DFT results

[PET-OMat-S (machine-learned potential)] Ti₃Zn₂Ga (space group P-3m1) (remark: without LO-TO splitting): ω_max(Γ) = 269 1/cm